DFT results

| Formula | Symmetry | Method | Result |
|---|---|---|---|
| Na2PdSb2 | Cmcm | HSEsol | computed least direct gap 0.79 eV; density 5.02 g/cm³; energy above competing phases 32 meV/atom |
| LiSeCN | Pnma | r2SCAN | net moment 0.00 μB/atom |